First-principles data

With DFT (r2SCAN), we obtain for hexagonal Ba3PtIn3Sn2 [No. 189] an abs(CQ) for In of 76.0 MHz, a highest nuclear quadrupole resonance frequency of indium of 12.6 MHz, a principal EFG component Vzz at the Sn site of -33.8 ×10²¹ V/m² and a (Vxx − Vyy)/Vzz at the Sn site of 0.00.

Calculations on Mg2ZrNi [P4mm] with DFT (r2SCAN) yield an abs(CQ) for Ni of 2.92 MHz and a highest nuclear quadrupole resonance frequency of nickel of 1.46 MHz.

With DFT (r2SCAN), we obtain for Sc2Mn2Fe15 [R-3m] an abs(CQ) for Mn of 48.5 MHz and a highest nuclear quadrupole resonance frequency of manganese of 14.5 MHz.

With r²SCAN+rVV10, we obtain for orthorhombic RbSrCl3 [No. 62] an abs(CQ) for Sr of 4.74 MHz and a highest nuclear quadrupole resonance frequency of strontium of 0.737 MHz.

Calculations on orthorhombic La3B2N4 [No. 71] with DFT (r2SCAN) yield an abs(CQ) for N of 1.21 MHz and a highest nuclear quadrupole resonance frequency of nitrogen of 1.06 MHz.

With DFT (r2SCAN), we obtain for Sc2HfZrAs4 [P2/m] an abs(CQ) for Zr of 4.96 MHz and a highest nuclear quadrupole resonance frequency of zirconium of 1.48 MHz.

Calculations on rhombohedral BaCaPCl [No. 160] with r²SCAN+rVV10 yield an abs(CQ) for Ca of 2.58 MHz, a highest nuclear quadrupole resonance frequency of calcium of 0.554 MHz, a principal EFG component Vzz at the P site of 1.40 ×10²¹ V/m², a (Vxx − Vyy)/Vzz at the P site of 0.00, a principal EFG component Vzz at the Cl site of -1.88 ×10²¹ V/m² and a (Vxx − Vyy)/Vzz at the Cl site of 0.00.

Calculations on tetragonal Nb2VIr [No. 131] with DFT (r2SCAN) yield an abs(CQ) for V of 1.42 MHz and a highest nuclear quadrupole resonance frequency of vanadium of 0.304 MHz.

Calculations on orthorhombic Pb6MoO6(BO3)2 [No. 63] with r²SCAN+rVV10 yield an abs(CQ) for B of 2.61 MHz and a highest nuclear quadrupole resonance frequency of boron of 1.31 MHz.

Calculations on tetragonal Fr5HI4 [No. 79] with r²SCAN+rVV10 yield an abs(CQ) for I of 32.5 MHz and a highest nuclear quadrupole resonance frequency of iodine of 8.91 MHz.

With DFT (r2SCAN), we obtain for Sr2MgAg6 [P-3m1] an abs(CQ) for Mg of 0.990 MHz, a highest nuclear quadrupole resonance frequency of magnesium of 0.297 MHz, a principal EFG component Vzz at the Ag site of -4.46 ×10²¹ V/m² and a (Vxx − Vyy)/Vzz at the Ag site of 0.33.

With DFT (r2SCAN), we obtain for monoclinic PdZn11In [No. 12] an abs(CQ) for In of 115 MHz and a highest nuclear quadrupole resonance frequency of indium of 18.7 MHz.

Calculations on monoclinic NaGa(NH2)4 [No. 14] with r²SCAN+rVV10 yield an abs(CQ) for Ga of 8.71 MHz and a highest nuclear quadrupole resonance frequency of gallium of 4.49 MHz.

Calculations on hexagonal Ti3SbTe3 [No. 176] with r²SCAN+rVV10 yield an abs(CQ) for Sb of 37.6 MHz, a highest nuclear quadrupole resonance frequency of antimony of 11.1 MHz, a principal EFG component Vzz at the Te site of 6.30 ×10²¹ V/m² and a (Vxx − Vyy)/Vzz at the Te site of 0.49.

Calculations on TiCu3Zn [Cmcm] with DFT (r2SCAN) yield an abs(CQ) for Zn of 3.14 MHz and a highest nuclear quadrupole resonance frequency of zinc of 0.920 MHz.

With DFT (r2SCAN), we obtain for orthorhombic SrPdAu2Ge [No. 44] an abs(CQ) for Pd of 96.1 MHz, a highest nuclear quadrupole resonance frequency of palladium of 28.3 MHz, a principal EFG component Vzz at the Ge site of -1.07 ×10²¹ V/m², an abs(CQ) for Ge of 5.05 MHz and a highest nuclear quadrupole resonance frequency of germanium of 0.827 MHz.

Calculations on cubic Zr3Ni3Sb4 [No. 220] with DFT (r2SCAN) yield an abs(CQ) for Ni of 6.92 MHz, a highest nuclear quadrupole resonance frequency of nickel of 3.46 MHz, a principal EFG component Vzz at the Sb site of -9.89 ×10²¹ V/m², a (Vxx − Vyy)/Vzz at the Sb site of 0.00, an abs(CQ) for Sb of 130 MHz and a highest nuclear quadrupole resonance frequency of antimony of 38.9 MHz.

Calculations on tetragonal HfPt4Zn2Ga [No. 123] with DFT (r2SCAN) yield an abs(CQ) for Ga of 6.92 MHz and a highest nuclear quadrupole resonance frequency of gallium of 3.46 MHz.

Calculations on monoclinic Eu2(CN2)Br2 [No. 12] with DFT (r2SCAN) yield an abs(CQ) for Br of 15.4 MHz and a highest nuclear quadrupole resonance frequency of bromine of 8.31 MHz.

With DFT (r2SCAN), we obtain for tetragonal Ni6In2N [No. 123] an abs(CQ) for N of 0.701 MHz and a highest nuclear quadrupole resonance frequency of nitrogen of 0.526 MHz.

With r²SCAN+U, we obtain for tetragonal CrGeMoO6 [No. 102] an abs(CQ) for Ge of 11.6 MHz, a highest nuclear quadrupole resonance frequency of germanium of 1.92 MHz, a principal EFG component Vzz at the Mo site of 10.8 ×10²¹ V/m², a (Vxx − Vyy)/Vzz at the Mo site of 0.55, an abs(CQ) for Mo of 5.73 MHz and a highest nuclear quadrupole resonance frequency of molybdenum of 1.63 MHz.

Calculations on monoclinic KBaMnCl5 [No. 15] with r²SCAN+U+rVV10 yield an abs(CQ) for Ba of 55.8 MHz, a highest nuclear quadrupole resonance frequency of barium of 29.9 MHz, a principal EFG component Vzz at the Mn site of 1.25 ×10²¹ V/m², a (Vxx − Vyy)/Vzz at the Mn site of 0.64, an abs(CQ) for Mn of 10.0 MHz and a highest nuclear quadrupole resonance frequency of manganese of 2.81 MHz.

Calculations on NaMgIrH4 [P21/m] with DFT (r2SCAN) yield an abs(CQ) for Mg of 14.0 MHz and a highest nuclear quadrupole resonance frequency of magnesium of 3.93 MHz.

Calculations on monoclinic La2NICl2 [No. 12] with r²SCAN+rVV10 yield an abs(CQ) for I of 82.5 MHz and a highest nuclear quadrupole resonance frequency of iodine of 24.6 MHz.

With r²SCAN+rVV10, we obtain for monoclinic Ge2SbTe4 [No. 12] an abs(CQ) for Sb of 68.8 MHz and a highest nuclear quadrupole resonance frequency of antimony of 18.8 MHz.

Calculations on tetragonal LaNi2GeP [No. 107] with DFT (r2SCAN) yield an abs(CQ) for Ni of 4.47 MHz, a highest nuclear quadrupole resonance frequency of nickel of 2.53 MHz, a principal EFG component Vzz at the Ge site of 11.5 ×10²¹ V/m², a (Vxx − Vyy)/Vzz at the Ge site of 0.00, an abs(CQ) for Ge of 54.6 MHz and a highest nuclear quadrupole resonance frequency of germanium of 9.09 MHz.

With r²SCAN+rVV10, we obtain for triclinic C26H36MnN2O14 [No. 2] an abs(CQ) for Mn of 22.9 MHz and a highest nuclear quadrupole resonance frequency of manganese of 6.32 MHz.

With DFT (r2SCAN), we obtain for tetragonal ScHfRuCu [No. 99] an abs(CQ) for Hf of 390 MHz, a highest nuclear quadrupole resonance frequency of hafnium of 83.6 MHz, a principal EFG component Vzz at the Ru site of 4.02 ×10²¹ V/m², a (Vxx − Vyy)/Vzz at the Ru site of 0.00, an abs(CQ) for Ru of 44.7 MHz and a highest nuclear quadrupole resonance frequency of ruthenium of 13.4 MHz.

Calculations on monoclinic SrHCl3 [No. 14] with DFT (r2SCAN) yield an abs(CQ) for H of 0.099 MHz and a highest nuclear quadrupole resonance frequency of hydrogen of 0.075 MHz.

With DFT (r2SCAN), we obtain for tetragonal CaCu6Ge2 [No. 123] an abs(CQ) for Ge of 34.9 MHz and a highest nuclear quadrupole resonance frequency of germanium of 5.82 MHz.

With DFT (r2SCAN), we obtain for K2MgZrMo4O16 [C2/m] an abs(CQ) for Mg of 3.09 MHz, a highest nuclear quadrupole resonance frequency of magnesium of 0.928 MHz, a principal EFG component Vzz at the Zr site of -4.79 ×10²¹ V/m², a (Vxx − Vyy)/Vzz at the Zr site of 0.91, an abs(CQ) for Zr of 20.4 MHz and a highest nuclear quadrupole resonance frequency of zirconium of 5.47 MHz.

Calculations on rhombohedral Ra2PbThO6 [No. 148] with DFT (r2SCAN) yield an abs(CQ) for Th of 390 MHz, a highest nuclear quadrupole resonance frequency of thorium of 117 MHz, a principal EFG component Vzz at the O site of 5.29 ×10²¹ V/m², a (Vxx − Vyy)/Vzz at the O site of 0.13, an abs(CQ) for O of 3.27 MHz and a highest nuclear quadrupole resonance frequency of oxygen of 0.978 MHz.